{"formula": "InY₄Se₃", "sg": "I4/mmm, #139", "xc": "r2SCAN+rVV10", "hull distance [meV/atom]": 0.0, "cohesive energy (E_coh) [eV per atom]": 5.22, "N(EF) [per eV per atom]": 0.25, "band-structure Sommerfeld coefficient γ_band [mJ/(mol K²)]": 4.72, "mass per unit volume [g/cc]": 5.82}
{"formula": "Pd₈Ca", "sg": "I4/mmm, #139", "xc": "DFT-r2SCAN", "hull distance [meV/atom]": 36, "cohesive energy (E_coh) [eV per atom]": 4.09, "N(EF) [per eV per atom]": 1.25, "band-structure Sommerfeld coefficient γ_band [mJ/(mol K²)]": 26.64, "mass per unit volume [g/cc]": 10.4}
{"formula": "Cu₃Pt₄Fe₂", "sg": "C2/m, #12", "xc": "DFT-r2SCAN", "hull distance [meV/atom]": 43, "cohesive energy (E_coh) [eV per atom]": 5.11, "N(EF) [per eV per atom]": 0.40, "band-structure Sommerfeld coefficient γ_band [mJ/(mol K²)]": 8.46, "mass per unit volume [g/cc]": 14.81, "formation energy E_f calculated with spin–orbit coupling (SOC) [eV per atom]": -0.234}
{"formula": "rock-salt InSe", "sg": "Fm3̄m, #225", "xc": "DFT-r2SCAN", "hull distance [meV/atom]": 134, "cohesive energy (E_coh) [eV per atom]": 3.01, "N(EF) [per eV per atom]": 0.51, "band-structure Sommerfeld coefficient γ_band [mJ/(mol K²)]": 2.40, "mass per unit volume [g/cc]": 6.39, "experiment": "InSe (phase not stated): density = 5.55 g/cm³"}
{"formula": "Ag₃F₄", "sg": "R3̄m, #166", "xc": "r2SCAN+rVV10", "hull distance [meV/atom]": 100, "cohesive energy (E_coh) [eV per atom]": 3.02, "N(EF) [per eV per atom]": 0.90, "band-structure Sommerfeld coefficient γ_band [mJ/(mol K²)]": 14.91, "mass per unit volume [g/cc]": 6.62}
{"formula": "Pd₃Ba₂As₅", "sg": "Ibam, #72", "xc": "DFT-r2SCAN", "hull distance [meV/atom]": 89, "cohesive energy (E_coh) [eV per atom]": 3.81, "N(EF) [per eV per atom]": 0.46, "band-structure Sommerfeld coefficient γ_band [mJ/(mol K²)]": 10.8, "mass per unit volume [g/cc]": 7.40}
{"formula": "Ni3RhPt2", "sg": "P4/mmm", "xc": "DFT-r2SCAN", "hull distance [meV/atom]": 21, "cohesive energy (E_coh) [eV per atom]": 5.20, "N(EF) [per eV per atom]": 0.94, "band-structure Sommerfeld coefficient γ_band [mJ/(mol K²)]": 13.26, "mass per unit volume [g/cc]": 14.34, "formation energy E_f calculated with spin–orbit coupling (SOC) [eV per atom]": -0.069}
{"formula": "IrNi₆Cr", "sg": "I4/mmm, #139", "xc": "DFT-r2SCAN", "hull distance [meV/atom]": 57, "cohesive energy (E_coh) [eV per atom]": 4.82, "N(EF) [per eV per atom]": 1.28, "band-structure Sommerfeld coefficient γ_band [mJ/(mol K²)]": 24.08, "mass per unit volume [g/cc]": 10.96, "formation energy E_f calculated with spin–orbit coupling (SOC) [eV per atom]": -0.007}